compound, symmetry, functional, volume of the conventional unit cell (5 atoms) [Å³]
SrSiO3, Pm-3m, SevenNet-l3i5+D3(BJ) (machine-learned potential), 49.36